First-principles data

- LaNiPdSbAs (P4/nmm): r2SCAN meta-GGA real part of the dielectric function at 633 nm 2.1, optical dielectric constant (imaginary part, 633 nm) 15
- Ca2Ir2In3Ga (No. 8): r2SCAN meta-GGA real part of the dielectric function at 633 nm -2.8, optical dielectric constant (imaginary part, 633 nm) 16
- RhPt8 (No. 139): r2SCAN meta-GGA real part of the dielectric function at 633 nm -22, optical dielectric constant (imaginary part, 633 nm) 25
- Ca6Au5Ge (Cmmm): r2SCAN meta-GGA real part of the dielectric function at 633 nm -9.3, optical dielectric constant (imaginary part, 633 nm) 6.4
- PdGa4Al (No. 140): r2SCAN meta-GGA real part of the dielectric function at 633 nm -10, optical dielectric constant (imaginary part, 633 nm) 45
- ScIn (No. 123): r2SCAN meta-GGA real part of the dielectric function at 633 nm 5.5, optical dielectric constant (imaginary part, 633 nm) 16
- TaW (No. 227): r2SCAN meta-GGA optical dielectric constant (imaginary part, 633 nm) 22
- Y6Pd5Pt (No. 65): r2SCAN meta-GGA real part of the dielectric function at 633 nm -6.3, optical dielectric constant (imaginary part, 633 nm) 9.2